Compound, Symmetry, System, Theory, Remark, Result, experiment
NbRu3Al2, #65, -, BEEF-vdW, -, calculated bandgap energy 0.00 eV, -
Sr4SiAs4, P-43n, -, r²SCAN+rVV10, -, single-crystal elastic constant C11 99.6 GPa; single-crystal elastic constant C12 23.6 GPa; single-crystal elastic constant C44 27.1 GPa, -
SnGeSi6, Pmm2, at 1 GPa, GFN1-xTB (tight binding), -, lowest zone-center optical phonon frequency (negative if imaginary) 43.99 cm^-1, -
NpTeO6, #148, -, r²SCAN shifted to the HSE06 gap, -, RI (long-wavelength limit) 2.18; high-frequency relative permittivity 4.75; index of refraction at 589 nm 2.28; double refraction at long wavelengths 0.008; 589 nm birefringence 0.006; Abbe no. 16, -
alpha-niobium dioxide, -, at a pressure of 3 GPa, PET-MAD-S 1.6 (machine-learned potential), without LO-TO splitting, highest phonon wavenumber at q = 0 (without LO–TO splitting) 756 cm^-1, -
Zn0.8125Cd0.1875S0.1875Se0.8125/ZnS0.25Se0.75 on GaAs(001), -, -, HSE06+SOC, -, conduction-band edge of ZnS0.25Se0.75 above that of Zn0.8125Cd0.1875S0.1875Se0.8125 0.229 eV; valence-band edge of Zn0.8125Cd0.1875S0.1875Se0.8125 above that of ZnS0.25Se0.75 0.011 eV; calculated band gap E_g of Zn0.8125Cd0.1875S0.1875Se0.8125 2.183 eV; calculated band gap E_g of ZnS0.25Se0.75 2.423 eV, -
B-V2O5, C2/c, -, r²SCAN shifted to the HSE06 gap, -, "lowest photon energy with direct absorption coefficient α_dir ≥ 1 μm⁻¹ 2.84 eV; calculated onset–gap separation (E_onset − E_gap) 0.20 eV; lowest photon energy with direct absorption coefficient α_dir ≥ 10 μm⁻¹ 3.14 eV; coefficient of direct absorption for 589 nm light 0.00 per μm; ideal solar cell efficiency η (thickness L = 0.5 μm, direct absorption) 5.4 %", -
F-43m CdTe(110) on Ia-3 La2O3(110), -, -, r²SCAN+rVV10, -, ideal work of separation (W_sep) 0.42 J/m²; minimum atom–atom distance between film and substrate 2.13 Å; interface dipole Δ 1.29 eV, -
SrBi6O4(PO4)4, #2, calculated at 300 K, DFT (r2SCAN), -, frequency at 50% cumulative lattice thermal conductivity 35 cm^-1; frequency at 90% cumulative lattice thermal conductivity 223 cm^-1, -
amorphous CoWB alloy (atomic ratio Co:W:B = 63:10:27), -, -, DFT (r2SCAN), a learned potential made the glass; this method failed its lab check, lattice thermal conductivity at room temperature 0.73 W/(m K), -
Ca2Pd2Zn3, #12, -, DFT (r2SCAN), -, cell volume per atom 19.6 Å3/atom, -
Ca2Pd3Au9, #21, -, DFT (r2SCAN), -, average net Bader charge per Ca atom 1.49 e; average net Bader charge per Pd atom -0.01 e; average net Bader charge per Au atom -0.33 e, -
TaTe3, #63, "(010) surface, outermost layer Te, subsurface 2 Te", r²SCAN+rVV10, -, cleavage energy per unit area 30.2 meV Å⁻²; tensile surface stress τ averaged over in-plane directions 0.1 N/m, -
Sr3Si2As4, #15, "H in an interstitial position (H_i), in the growth regime where the defect forms most readily", r²SCAN+rVV10 with HSE06 band edges, -, defect formation enthalpy with the Fermi energy at midgap 1.29 eV, -
ThNCl, P4/nmm, -, DFT (r2SCAN), -, Fröhlich α (electrons) 2.06; polaronic binding energy of a conduction electron 101 meV; electron polaron effective mass 1.1 m0; hole–LO-phonon Fröhlich coupling α_h 3.00; h⁺ polaron binding energy 145 meV; effective LO phonon energy ħω_LO 48 meV, -
disodium tellurite, #14, -, hybrid DFT (HSE06), -, calculated bandgap energy 4.42 eV, -
Sc4Te5Se, C2/m, -, r²SCAN+rVV10, -, shear modulus G 25.6 GPa; E 63.9 GPa; Poisson's ratio ν 0.25; ρ 5.23 g/cm^3; hydrostatic bulk modulus 41.8 GPa; universal anisotropy index A^U 0.26, -
cubic CoSi(100) contact on orthorhombic GeAsSe(001), -, -, r²SCAN+rVV10 with HSE06 band edges, this method failed a lab check: a barrier's change between two metals on one substrate, electron Schottky barrier 1.06 eV; hole Schottky barrier 1.21 eV, -
N2TeSe2, C2/m, -, r²SCAN and r²SCAN+rVV10, -, highest polar longitudinal optical phonon frequency 229 cm^-1, -
Rh2Ir2Si3As, #7, -, DFT (r2SCAN), -, shear modulus G 98 GPa; E 253 GPa, -
vanadium antimonate, #109, -, DFT (r2SCAN), -, average on-site IFC (V) 316 N/m; average on-site IFC (Sb) 527 N/m; average on-site IFC (O) 237 N/m, -
C13H12ClCuN9S, #36, -, hybrid DFT (HSE06), -, magnitude of the largest Cu magnetic moment within atomic spheres 0.76 μ_B, -
Y4CuO7, #12, -, r²SCAN and HSE06, -, highest polar longitudinal optical phonon frequency 684 cm^-1, -
orthorhombic silicon phosphide, -, -, r²SCAN+rVV10, -, energy above the ground-state hull 0.0 meV per atom; crystal binding energy relative to isolated atoms 4.35 eV/atom; ρ 2.36 g/cm^3, density = 2.4 g/cm³ (powder)
Mg3Rh2Au, #65, -, DFT (r2SCAN), -, shear modulus G 63.4 GPa; E 161 GPa; Poisson's ratio ν 0.27; ρ 8.53 g/cm^3; hydrostatic bulk modulus 118 GPa; universal anisotropy index A^U 0.25, -
Ba2Sr4N3I3, P-3m1, -, hybrid DFT (HSE06), -, calculated smallest valence-to-conduction band separation at the same k-point 1.94 eV; calculated E_g^SOC 1.94 eV; calculated minimum direct band gap with spin-orbit coupling 1.94 eV, -
CoSn2I6, #12, using the CoPb2I6 cell parameters, r²SCAN+rVV10, -, lowest zone-center optical phonon frequency (negative if imaginary) 18.30 cm^-1, -
ordered Mg0.75Zn0.25O, #8, -, DFT (r2SCAN), -, spontaneous polarization 76.9 μC/cm2; switching energy barrier ΔE (upper limit) 152 meV per atom; upper bound to the double-well depth of the polar distortion -60.4 meV per atom; upper limit of the intrinsic coercive field 72.4 MV/cm; energy difference ΔE (non-polar reference minus polar structure) -58.5 meV per atom, -
HfCoRhSn, #216, -, DFT (r2SCAN), -, occupation n_5d per Hf atom 3.1; E_F-referenced center of mass of the occupied Hf 5d partial DOS -3.15 eV; occupation n_3d per Co atom 7.8; E_F-referenced center of mass of the occupied Co 3d partial DOS -2.60 eV; occupation n_4d per Rh atom 8.4; E_F-referenced center of mass of the occupied Rh 4d partial DOS -3.33 eV, -
Sc4MgAl3, P4/mmm, -, DFT (r2SCAN), -, maximum ρλ over the transport axes 18.1 ×10⁻¹⁶ Ω m², -
RbSrNbO4, #11, -, DFT (r2SCAN), -, occupation n_4p per Rb atom 6.0; occupied Rb 4p band centre relative to the VBM -8.78 eV; occupation n_4d per Nb atom 2.7; occupied Nb 4d band centre relative to the VBM -2.34 eV; occupation n_2p per O atom 5.0; occupied O 2p band centre relative to the VBM -1.18 eV, -
Gd3SbO3, C2/m, -, Slack's formula on r²SCAN's elastic constants, -, lattice thermal conductivity at room temperature from the Slack model 3.5 W/(m K), -